{"formula": "Ta3NbMo2C2N4", "sg": "No. 6", "xc": "r2SCAN, with independent particles", "film k at 365 nm": 2.21, "365 nm refractive index (RI) of the film": 3.86}